{"formula": "Bi₄SrO₆Br₂", "sg": "I4/mmm", "xc": "HSE06+D3(BJ)", "cell volume V (Z = 2) [Å³]": 469.7}
{"formula": "Si3Ge", "sg": "P-4m2", "xc": "DFT (LDA)", "unit cell volume (4 atoms) [Å³]": 82.12, "volume per atom [Å³]": 20.53}
{"formula": "GaNi₇Sb₂As₂", "sg": "I4/mmm", "xc": "DFT-r2SCAN", "volume of the unit cell (Z = 2) [Å³]": 363.6, "volume per atom [Å³]": 15.15}
{"formula": "K-Rh-Hg-Pb compound KRh₂HgPb₅", "sg": "I4/mcm", "xc": "DFT-r2SCAN", "volume of the conventional unit cell (Z = 4) [Å³]": 1020}
{"formula": "CsCl-type magnesium oxide", "xc": "DFT-r2SCAN", "unit-cell volume [Å³]": 18.06, "number of formula units Z": 1}
{"formula": "Ba-Ca compound BaCa", "sg": "Pm-3m", "xc": "DFT (LDA)", "cell volume V [Å³]": 92.41, "number of formula units Z": 1}
{"formula": "Be4ZnTe5", "sg": "I-4m2", "xc": "DFT-r2SCAN", "unit cell volume [Å³]": 476.5, "number of formula units Z": 2, "volume per atom [Å³]": 23.83}
{"formula": "Ru2SiP", "sg": "P4/mmm", "xc": "DFT-r2SCAN", "volume of the conventional unit cell (4 atoms) [Å³]": 50.13}
{"formula": "SnZnCu₂SeTe₃", "sg": "Cm", "xc": "vdW-DF2", "conventional cell volume [Å³]": 497.2, "number of atoms in the cell": 16}
{"formula": "B2 GaCo", "xc": "DFT-PBEsol", "volume of the unit cell (Z = 1) [Å³]": 22.90}
{"formula": "Y₄N₂S₃", "sg": "C2/m", "xc": "DFT-PBE", "cell volume (Z = 2) [Å³]": 384.3, "volume per atom [Å³]": 21.35}
{"formula": "Ge₂InTaO₆", "sg": "P4/mmm", "xc": "r2SCAN+rVV10", "volume of the unit cell (10 atoms) [Å³]": 131.0, "volume per atom [Å³]": 13.10}
{"formula": "ordered Sn₀.₅Ge₀.₅O₂", "sg": "Cmmm", "xc": "DFT-r2SCAN", "unit cell volume (12 atoms) [Å³]": 128.6, "volume per atom [Å³]": 10.72}
{"formula": "PrAgAs2", "sg": "Pnma", "xc": "DFT-r2SCAN", "conventional cell volume (16 atoms) [Å³]": 356.6}
{"formula": "Al₄PAs₃", "sg": "Amm2", "xc": "DFT-PBE", "unit cell volume [Å³]": 366.2, "number of formula units Z": 2}
{"formula": "cubic SrSnO3", "sg": "Pm-3m", "xc": "PET-OMAD-S (machine-learned potential)", "conventional cell volume (Z = 1) [Å³]": 66.87}